Calculated properties

r²SCAN predicts that CaPdGa4 (Pmma) has a formation energy of -0.47 eV per atom.

r²SCAN gives La₂Cu₃Zn₅ (P4̄m2, No. 115) a formation energy of -0.26 eV per atom.

HSE06 gives KCuTe (Cmcm) (remark: doubtful: the cell isn't fully relaxed) a formation energy of -0.67 eV per atom.

r²SCAN predicts that ordered Ta₀.₇₅Nb₀.₂₅W₁.₅Mo₀.₅ (Immm, No. 71) has a formation energy of -0.10 eV per atom.

r²SCAN gives AuHf₂(PO₄)₃ (C2, No. 5) a formation energy of -2.70 eV per atom.

r2SCAN+rVV10 gives Sc3Ni5Cu7Cd3 (P63mc) a formation energy of -0.28 eV per atom.

r²SCAN predicts that Ag₂Mn₃S₆ (C2/m, No. 12) has a formation energy of -0.66 eV per atom.

r²SCAN gives YAlTeO6 (P-31c) a formation energy of -2.62 eV per atom.